Simulation summary

Formula & Symmetry & Theory & Remark & Mean first-shell distance ⟨R⟩ for the Cl site [Å] \\
\hline
tetragonal XeCl$_2$ & I4/mmm, #139 & HSE06+D3 & doubtful: two programs disagree under rVV10 & 1.971 \\